Computed values

Compound  Space group  System  Method  Remark  Result
TaSbO₄  #52  -  r2SCAN  -  hydrostatic bulk modulus 102 GPa
LaZn₄Ga₂  #65  -  PET-OMat-S (machine-learned potential)  -  volume 19 Å³/atom
Li₂Nb₂SeS₃  #156  at 600 kelvin  r2SCAN  -  median free path (heat carriers) 11 nm; median speed (heat carriers) 3.0 km/s; median lifetime (heat carriers) 4.4 ps
Sr₃Ag₂Bi₃  #63  -  r²SCAN+rVV10  -  resistivity times mean free path along worst axis 68.8 ×10⁻¹⁶ Ω m²
IrGa₃  #136  -  r²SCAN+SOC  The undoped crystal's own electrons and holes change the coefficient by 10 μV/K or more up to 10²⁰ per cm³ at 300 K, up to 10²⁰ at 600 K and up to 10²¹ at 900 K, and the second set's often at heavier doping and lower temperature too. Those values, of which some even have their sign reversed, hang on the gap, and on giving electrons and holes the same relaxation time. HSE06 gives these bands no gap  undoped Seebeck coefficient with scattering by density of states (300 K) -76 μV/K; undoped Seebeck coefficient with scattering by density of states (600 K) -58 μV/K; undoped Seebeck coefficient with scattering by density of states (900 K) -57 μV/K
AgMgPt₂O₆  #65  -  HSE06  -  electronic permittivity 7.06; refractive index 2.66; birefringence 0.147; reflectance below the gap 0.205; electronic polarisability 18.4 Å³ per formula unit
GeO₂  #72  at a pressure of 6 GPa  PET-MAD-S 1.6+D3(BJ) (machine-learned potential)  -  lowest optical phonon at the zone centre (negative if imaginary) 141.9 cm⁻¹
LiCm(CN2)2  P21/m  -  r2SCAN  -  hole mass (at 6° from the normal to the bc plane) 0.71 m_e; hole mass (along b) 1.1 m_e; hole mass (at 6° from c) 5.7 m_e
Sr2CaWO6  P21/c  holes  HSE06+SOC  The holes are so heavy that they may hop rather than move in bands, which the calculation assumes  Seebeck coefficient at 300 K (doping 1e+18 per cm³) 821 μV/K; Seebeck coefficient at 300 K (doping 1e+19 per cm³) 622 μV/K; Seebeck coefficient at 300 K (doping 1e+20 per cm³) 424 μV/K; Seebeck coefficient at 300 K (doping 1e+21 per cm³) 225 μV/K
hexagonal SrPd₅(101̄0)/trigonal CaMg₂As₂(101̄1) junction  -  -  r²SCAN+rVV10  -  shortest distance across 2.44 Å; interface dipole 2.21 eV
Rh₂NiCuAl₄  #38  at a pressure of 10 GPa  r2SCAN  -  density of states within about 0.2 eV of the Fermi level 0.349 states/eV per atom
chalcopyrite AgGaSe₂  -  F_Se  r²SCAN with HSE06 band edges  -  transition level above valence band (+1/-1) 1.12 eV; transition level below conduction band (+1/-1) 0.28 eV
Cs₂CaCd₂Se₄  #12  -  r²SCAN+rVV10  -  electron mass (along b) 0.23 m_e; electron mass (at 2° from a) 0.25 m_e; electron mass (at 2° from the normal to the ab plane) 0.33 m_e
MgNiGe₂O₆  #15  (110) surface  r²SCAN+U  -  adsorption energy of H2O on a metal or metalloid ion -1.23 eV; adsorption energy of CO on a metal or metalloid ion -0.60 eV; adsorption energy of CO on a metal or metalloid ion less that of H2O 0.62 eV
hexagonal Hf(0001)/cubic FeNi₃(111) junction  -  -  r²SCAN+rVV10  -  work of separation 4.81 J/m²; shortest distance across 2.43 Å; contact potential -0.60 eV
β-Cu2HgI4  I-42m  +1.5% uniaxial strain along [001]  GFN1-xTB (tight binding)  without LO-TO splitting  highest zone-center phonon 182 cm-1